Calculated properties

crystal & symmetry & method & remark & unit cell volume [Å³] & number of formula units Z \\
\hline
Ga4Br3Cl & Cm & PET-MAD-S 1.6+D3(BJ) (machine-learned potential) & doubtful: it relaxed to a cell whose proportions differ from the given one's by over 8% & 451.0 & 2 \\